Pmmn Cu3Sn(001) on P42/mnm RuO2(101) | r2SCAN+rVV10 | work of separation: 1.52 J/m² | shortest distance across: 2.03 Å | contact potential: -0.766 eV
BeTe(111)B [F4̄3m]/Te₂O₅(100) [P2₁] stack | r2SCAN+rVV10 | work of separation: 1.78 J/m² | shortest distance across: 1.48 Å | interface dipole: -1.74 eV
K₂CuPt₂O₆ in C2/m | r²SCAN | volume: 14 Å³/atom
Ti₄CP₂N in P3̄m1 | r²SCAN | interband ε2 (0.5 eV): 30 | interband ε2 (0.75 eV): 33 | interband ε2 (1 eV): 30 | interband ε2 (1.25 eV): 28 | interband ε2 (1.5 eV): 24 | interband ε2 (2 eV): 20
NbFe2Ir in P4/mmm | r²SCAN | sizes of spin moments (with spin-orbit coupling, Fe): 2.46 μB
TbCo9Si4 in I4/mcm | r²SCAN | states at the Fermi level per eV per atom of its element (Tb 5d): 0.36 | states at the Fermi level per eV per atom of its element (Co 3d): 0.33 | states at the Fermi level per eV per atom of its element (Si 3p): 0.21
HfZrO₄ (HZO) in Pc, aluminum-lanthanum pair (Al_Zr–La_Zr), ordered alloy | r²SCAN | metastable transition level above valence band (-1/-2): 0.65 eV
Cu₃Sb₀.₃₇₅As₀.₆₂₅S₄ in I4̄2m, random solid solution | HSE | gaps to the conduction edge at other points (zone-boundary point k = (0.5, 0.5, 0.5)): 0.87 eV